DFT results

[DFT (r2SCAN)] PdAg4Au5 (P4/mmm, #123): number of electrons in occupied 4d states per Pd atom = 9.5, band center ε_4d − E_F of occupied Pd states = -2.13 eV, number of electrons in occupied 4d states per Ag atom = 9.9, band center ε_4d − E_F of occupied Ag states = -4.62 eV, number of electrons in occupied 5d states per Au atom = 9.8, band center ε_5d − E_F of occupied Au states = -4.28 eV
[r2SCAN+U] Ca2Fe7O11 (C2/m): number of electrons in occupied 3d states per Fe atom = 5.9, VBM-referenced center of mass of the occupied Fe 3d partial DOS = -5.75 eV, number of electrons in occupied 2p states per O atom = 5.2, VBM-referenced center of mass of the occupied O 2p partial DOS = -4.44 eV
[DFT (r2SCAN)] LaCoZn2 (R3m, #160): number of electrons in occupied 3d states per Zn atom = 9.9, band center ε_3d − E_F of occupied Zn states = -7.46 eV
[DFT (r2SCAN)] LaNi2SbP (P4/nmm, #129): number of electrons in occupied 5s states per Sb atom = 1.5, band center ε_5s − E_F of occupied Sb states = -10.18 eV, number of electrons in occupied 5p states per Sb atom = 3.6, band center ε_5p − E_F of occupied Sb states = -3.68 eV, number of electrons in occupied 3p states per P atom = 3.6, band center ε_3p − E_F of occupied P states = -4.12 eV
[r2SCAN+rVV10] K3TlPo2 (Ibam, #72): number of electrons in occupied 6p states per Po atom = 5.0, VBM-referenced center of mass of the occupied Po 6p partial DOS = -1.34 eV
[DFT (r2SCAN)] BaCa2Cu (Cmcm): number of electrons in occupied 5p states per Ba atom = 6.0, band center ε_5p − E_F of occupied Ba states = -14.30 eV, number of electrons in occupied 3d states per Cu atom = 9.9, band center ε_3d − E_F of occupied Cu states = -2.86 eV
[r2SCAN+U] LaNiO3 (I4/mcm, #140): number of electrons in occupied 5d states per La atom = 1.1, band center ε_5d − E_F of occupied La states = -3.23 eV, number of electrons in occupied 4f states per La atom = 0.2, band center ε_4f − E_F of occupied La states = -2.32 eV, number of electrons in occupied 3d states per Ni atom = 8.0, band center ε_3d − E_F of occupied Ni states = -3.83 eV
[DFT (r2SCAN)] Ti3CoAu (Cmcm, #63): number of electrons in occupied 3d states per Ti atom = 2.9, band center ε_3d − E_F of occupied Ti states = -1.77 eV, number of electrons in occupied 3d states per Co atom = 7.8, band center ε_3d − E_F of occupied Co states = -2.78 eV, number of electrons in occupied 5d states per Au atom = 9.5, band center ε_5d − E_F of occupied Au states = -5.32 eV
[r2SCAN+U] BaZnVF7 (P21/c, #14): number of electrons in occupied 5p states per Ba atom = 6.0, VBM-referenced center of mass of the occupied Ba 5p partial DOS = -11.36 eV, number of electrons in occupied 3d states per Zn atom = 10, VBM-referenced center of mass of the occupied Zn 3d partial DOS = -4.95 eV, number of electrons in occupied 3d states per V atom = 2.9, VBM-referenced center of mass of the occupied V 3d partial DOS = -2.30 eV
[DFT (r2SCAN)] MgIn6Ga (P4/mmm): number of electrons in occupied 4p states per Ga atom = 1.6, band center ε_4p − E_F of occupied Ga states = -3.64 eV
[r2SCAN+rVV10] C10H16FeN6O2 (Cc, #9): number of electrons in occupied 3d states per Fe atom = 6.5, VBM-referenced center of mass of the occupied Fe 3d partial DOS = -1.99 eV, number of electrons in occupied 2p states per C atom = 2.9, VBM-referenced center of mass of the occupied C 2p partial DOS = -6.43 eV, number of electrons in occupied 2p states per O atom = 4.1, VBM-referenced center of mass of the occupied O 2p partial DOS = -5.77 eV
[DFT (r2SCAN)] YScIr2 (Cmmm, #65): number of electrons in occupied 4d states per Y atom = 2.3, band center ε_4d − E_F of occupied Y states = -3.18 eV, number of electrons in occupied 3d states per Sc atom = 1.8, band center ε_3d − E_F of occupied Sc states = -2.74 eV, number of electrons in occupied 5d states per Ir atom = 8.1, band center ε_5d − E_F of occupied Ir states = -2.82 eV